Simulation summary

[r²SCAN+rVV10] Ba3Au3P2 (Cmcm): barium 5p occupation number per atom = 6.0, Ba 5p-band center vs. EF (occupied states) = -13.88 eV, gold 5d occupation number per atom = 9.7, Au 5d-band center vs. EF (occupied states) = -4.72 eV, phosphorus 3p occupation number per atom = 4.5, P 3p-band center vs. EF (occupied states) = -2.64 eV
[r²SCAN with hybrid band edges] Ga2AsP with an a-La0.9Sc0.1O1.5 overlayer (remark: a learned potential made the glass; this method failed its lab check): conduction band offset (La0.9Sc0.1O1.5 relative to Ga2AsP) = 1.452 eV, valence band offset (barrier for holes) = 1.725 eV
[DFT (r2SCAN)] Mg4Rh3Pd (I4/mmm): Vzz(Mg) = -0.20 ×10²¹ V/m², Mg-site field-gradient asymmetry parameter = 0.93, unsigned quadrupole coupling constant (QCC) of Mg = 0.954 MHz, position of the highest-frequency peak in the magnesium NQR spectrum = 0.255 MHz, Vzz(Pd) = 0.67 ×10²¹ V/m², Pd-site field-gradient asymmetry parameter = 0.00
[DFT (r2SCAN)] ordered Ba0.75Sr0.25 (Cmcm): shear modulus = 6.1 GPa, Young's modulus E = 14.9 GPa, Poisson ratio = 0.23, mass per unit volume = 3.31 g/cm³, B = 9.1 GPa, universal anisotropic index = 2.0
[DFT (r2SCAN)] Zr3Ni4Bi4 (I-42m): ordinary index of refraction no (E ⊥ c) = 4.529, refractive index for polarisation parallel to the c-axis = 4.470
[DFT (r2SCAN)] TlSn2SbO8 (Cmmm): tin 5p occupation number per atom = 0.9, DOS-weighted average of E − E_VBM over occupied Sn 5p states = -3.98 eV, antimony 5s occupation number per atom = 0.7, DOS-weighted average of E − E_VBM over occupied Sb 5s states = -8.32 eV, antimony 5p occupation number per atom = 1.1, DOS-weighted average of E − E_VBM over occupied Sb 5p states = -4.82 eV
[PBE0] monoclinic HfO2 (P21/c), S on O's site next to Zr on Hf's site: trap level Et − Ev (4+/2+) = 1.80 eV, trap level Et − Ev (2+/0) = 2.41 eV, trap level Et − Ev (0/-) = 5.70 eV
[DFT (r2SCAN)] orthorhombic Y2TiO5 (Pnma), at 600 K: median phonon MFP for thermal transport = 25 nm, thermal-conductivity-weighted median phonon group velocity = 3.6 km/s, median relaxation time of heat-carrying phonons = 6.3 ps
[DFT (r2SCAN)] (Cu0.75P0.25)2O (Pn-3m), random mixed crystal (remark: The cell didn't keep the structure that is given, since its atoms moved up to 2.7 Å from their sites and it was strained by 6%, so its values are those of a distorted form): avg. interatomic distance for bonded Cu–O pairs = 2.08 angstrom, avg. interatomic distance for bonded P–O pairs = 2.34 angstrom
[r²SCAN+rVV10] vacancy-ordered double perovskite cesium hexaiodotellurate(IV): bulk elastic modulus = 14 GPa
[DFT (r2SCAN)] Sr2CuAl2 (Immm): reflectance at 450 nm = 52 %, reflectance at 550 nm = 57 %, reflectance at 633 nm = 56 %, reflectance at 650 nm = 58 %
[DFT (r2SCAN)] SnPbGe4Si10 (Amm2), biaxially strained by -0.75% in the (010) plane: calculated Eg (direct) = 0.524 eV
[r²SCAN with HSE06 band edges] ZrSi2O6 (C2/c), Si on Zr's site (remark: further charges may be stable): unpaired electron number in the q = +1 state = 1, unpaired electron number in the q = 0 state = 0.00
[HSE06+SOC] In2GaAlTe4 (C2), valence-band holes: Seebeck coefficient S at room temperature and doping concentration 1e+18 cm⁻³ = 544 uV/K, Seebeck coefficient S at room temperature and doping concentration 1e+19 cm⁻³ = 349 uV/K, Seebeck coefficient S at room temperature and doping concentration 1e+20 cm⁻³ = 168 uV/K, Seebeck coefficient S at room temperature and doping concentration 1e+21 cm⁻³ = 44 uV/K
[PBEsol+SOC] half-Heusler MgCuBi: electron–phonon coupling constant λ = 0.18, Σλ_ν/λ for the three lowest phonon branches (ν = 1–3) = 66 %, superconducting Tc = 0.00 K, Tc (anisotropic) = 0.00 K, electronic heat capacity coefficient renormalised by electron-phonon coupling = 1.4 mJ/(K² mol of formula units), N(EF) for both spins = 0.17 per eV per atom
[r²SCAN+rVV10] lanthanum diarsenide (LaAs2) (Cmce): lanthanum 5d occupation number per atom = 2.1, lanthanum 4f occupation number per atom = 0.2, La 4f-band center vs. EF (occupied states) = -1.41 eV, arsenic 4s occupation number per atom = 1.6, As 4s-band center vs. EF (occupied states) = -10.14 eV, arsenic 4p occupation number per atom = 3.5
[hybrid DFT (HSE06)] TlPbTeBr (R3m): calculated band gap = 1.46 eV
[r²SCAN+rVV10] Fm-3m ZrO2(110) on F-43m AlSb(110): ideal work of separation (W_sep) = 1.27 J/m^2, shortest interatomic distance across the interface = 1.76 angstrom, dipole-induced potential shift at the interface = -2.64 eV
[r²SCAN+U] CoP2O7 (P-1): mean P Bader volume = 2.8 Å³
[DFT (r2SCAN)] VFeIr2 (P4/mmm): real part of the dielectric constant at a wavelength of 633 nm = 9.1, ε″(633 nm) = 41
[r²SCAN+rVV10] β-Mo2N(001)/orthorhombic SrZrO3(010) (remark: this method failed a lab check: work of separation): ideal work of separation (W_sep) = 2.56 J/m^2
[r²SCANh] BiTiTaO6 (Pna21): net magnetization = 0.00 Bohr magnetons per atom
[DFT (r2SCAN)] Y5Au2 (C2/c): bulk elastic modulus = 58 GPa
[r²SCAN+SOC] Rb3Er(PO4)2 (P-3m1), n-type carriers: Seebeck coefficient S at T = 900 K and doping concentration 1e+18 cm⁻³ = -537 uV/K, Seebeck coefficient S at T = 900 K and doping concentration 1e+19 cm⁻³ = -340 uV/K, Seebeck coefficient S at T = 900 K and doping concentration 1e+20 cm⁻³ = -159 uV/K
[DFT (r2SCAN)] Li2AlO(BO3) (P21/c), (100) surface, ending in O over Li: outward displacement of the outermost O atoms relative to the slab centre = -0.22 angstrom
[DFT (r2SCAN)] BaSr2RhO6 (P21/c): Vzz(Ba) = -13.7 ×10²¹ V/m², Ba-site field-gradient asymmetry parameter = 0.27, unsigned quadrupole coupling constant (QCC) of Ba = 78.4 MHz, position of the highest-frequency peak in the barium NQR spectrum = 39.7 MHz, Vzz(Sr) = 6.15 ×10²¹ V/m², Sr-site field-gradient asymmetry parameter = 0.98
[rVV10] VHfS4 (P-6m2), on the lattice of WHfS4: net magnetization = 0.15 Bohr magnetons per atom
[DFT (r2SCAN)] Ca6PdZn5 (Cmmm): unscreened Drude plasma frequency ħω_p = 5.36 eV, minimum unscreened ħω_p over polarizations = 5.20 eV, lowest bulk plasmon energy = 9.80 eV, −Re(ε)/Im(ε) at a wavelength of 633 nm = 1.0, absorptance averaged over the solar spectrum in the opaque limit = 29 %, T_lum (film thickness 10 nm) = 52 %
[DFT (r2SCAN)] Y5Mo2C7 (Cmmm): Vzz(Mo) = -17.3 ×10²¹ V/m², Mo-site field-gradient asymmetry parameter = 0.68, unsigned quadrupole coupling constant (QCC) of Mo = 9.19 MHz, position of the highest-frequency peak in the molybdenum NQR spectrum = 2.57 MHz
[r²SCAN+U] Fe(SeO4)F (P-1): bulk elastic modulus = 51 GPa
[hybrid DFT (HSE06)] AgInGe2O6 (C2/c): calculated smallest direct gap = 2.92 eV, calculated band gap with SOC = 2.85 eV, mass per unit volume = 5.91 g/cm³, E_hull (compound itself excluded from the hull) = -4 meV/atom
[DFT (r2SCAN)] Hf2TiFe3 (P4/mmm): abs. cross section per particle volume (small sphere in water, 400–700 nm) = 8.5 μm²/μm³, abs. cross section per particle volume (small sphere in water, 700–1350 nm) = 4.1 μm²/μm³